First-principles data

Calculations on orthorhombic K3LaSb2 (space group Ibam) with r2SCAN+rVV10 yield a cell volume V of 1055 Å³ and a number of formula units Z of 4.
Calculations on orthorhombic TiNiSi2 (space group Pmn2_1) with MACE-MPA-0 (machine-learned potential) yield a cell volume V of 103.0 Å³, a number of formula units Z of 2 and a volume per atom of 12.87 Å³.